Calculated properties

Crystal; Symmetry; Method; Bulk modulus [GPa]
tetragonal Ga₆CoLa; P4/mmm; HSE06; 91